We ran DFT (r2SCAN) on NiS (nickel(II) sulfide) in Cmcm and found that its unit cell volume (Z = 4) is 112.9 Å³.

When NiAgZnBi2 in P1 is calculated with r²SCAN+rVV10, the unit cell volume is 1825 Å³ and the number of atoms in the cell is 80.

When V6GaGe in Pm-3 is calculated with DFT (r2SCAN), the unit-cell volume (8 atoms) is 108.4 Å³ and the volume per atom is 13.55 Å³.

We ran DFT (PBEsol) on NbTi3C4 in Pmmm and found that its unit cell volume is 81.66 Å³ and its number of atoms in the cell is 8.

When ThPd2 in Cmcm is calculated with DFT (r2SCAN), the unit cell volume (Z = 16) is 996.0 Å³.

When Ca17Mg11Al in Cm is calculated with DFT (r2SCAN), the unit cell volume is 1913 Å³, the number of atoms in the cell is 58 and the volume per atom is 32.99 Å³.

When BaAgSF in P4/nmm is calculated with PET-OMAD-S (machine-learned potential), the cell volume V is 162.1 Å³ and the number of atoms in the cell is 8.

We ran hybrid DFT (HSE06) on Rh2CuAl9 in P-3m1 and found that its volume of the unit cell (12 atoms) is 174.9 Å³.

When PbSnSe2 in P4/nmm is calculated with PET-MAD-S 1.6 (machine-learned potential), the cell volume V is 230.5 Å³, the number of atoms in the cell is 8 and the volume per atom is 28.81 Å³.

When Y4Sb3O12(AsO4) in C2 is calculated with DFT (r2SCAN), the volume of the unit cell is 595.2 Å³ and the number of formula units Z is 2.

When K2NbBr4F2 in C2/m is calculated with r²SCAN+rVV10, the conventional cell volume (18 atoms) is 482.9 Å³.

We ran MACE-MPA-0 (machine-learned potential) on MnVO4 in P21/c and found that its volume of the conventional unit cell (Z = 2) is 128.4 Å³ and its volume per atom is 10.70 Å³.

We ran mBEEF on ordered Hg0.5Cd0.5S0.5Te0.5 in R3m and found that its volume of the conventional unit cell (hexagonal axes, 12 atoms) is 367.8 Å³.

When α-germanium is calculated with r²SCAN+D3(BJ), the cell volume is 180.7 Å³, the number of atoms in the cell is 8 and the volume per atom is 22.59 Å³.

We ran DFT (r2SCAN) on SnBrCl in Cmmm and found that its volume of the unit cell is 408.7 Å³, its number of formula units Z is 4 and its volume per atom is 34.06 Å³.

When InScO3 in P63/mmc is calculated with MACE-MPA-0 (machine-learned potential), the unit-cell volume (Z = 2) is 131.8 Å³.

When Ce3V2N6 in I4/mmm is calculated with DFT (r2SCAN), the cell volume V (Z = 2) is 283.4 Å³.

We ran DFT (PBEsol) on InGaAlAs3 in Pmn21 and found that its unit cell volume (12 atoms) is 294.9 Å³ and its volume per atom is 24.57 Å³.

We ran r²SCAN+U on Ba7La16Cu4MgPt4O40 in P1 and found that its conventional cell volume is 1120 Å³ and its number of formula units Z is 1.

We ran MACE-MPA-0 (machine-learned potential) on La2Hf2O7 in C2/m and found that its cell volume V (22 atoms) is 403.8 Å³.

We ran MACE-MPA-0 (machine-learned potential) on MgTiAuAg in F-43m and found that its cell volume (16 atoms) is 279.9 Å³.

We ran hybrid DFT (HSE06) on SrAg2TeS in Cmcm and found that its unit cell volume (Z = 4) is 524.4 Å³.

We ran DFT (r2SCAN) on CrZr2VN4 in Imma and found that its volume of the unit cell is 339.8 Å³, its number of formula units Z is 4 and its volume per atom is 10.62 Å³.

When B2 lithium auride is calculated with DFT-LDA, the volume of the conventional unit cell (2 atoms) is 27.23 Å³ and the volume per atom is 13.61 Å³.

When Fe2P-type palladium silicide is calculated with HSEsol, the cell volume is 122.8 Å³ and the number of atoms in the cell is 9.

When MoReS4 in P-6m2 is calculated with rVV10, the unit cell volume is 111.0 Å³, the number of formula units Z is 1 and the volume per atom is 18.50 Å³.

When Al2GaPAs2 in P1 is calculated with GFN1-xTB (tight binding), the volume of the unit cell (18 atoms) is 396.8 Å³ and the volume per atom is 22.04 Å³.

When ordered AgIn0.5Ga0.5Te2 in I-42m is calculated with DFT-LDA, the volume of the unit cell is 489.4 Å³ and the number of atoms in the cell is 16.

When IrGe in Pnma is calculated with DFT (PBEsol), the volume of the conventional unit cell (8 atoms) is 123.4 Å³ and the volume per atom is 15.42 Å³.

When Pt5SnSi in P4/mmm is calculated with vdW-DF, the conventional cell volume (Z = 1) is 120.0 Å³.

We ran DFT (r2SCAN) on MgMn2Ti3O8 in R-3m and found that its unit-cell volume (hexagonal axes, 42 atoms) is 466.2 Å³.

We ran DFT (r2SCAN) on GaGeAs2 in Cm and found that its volume of the conventional unit cell is 409.6 Å³, its number of atoms in the cell is 16 and its volume per atom is 25.60 Å³.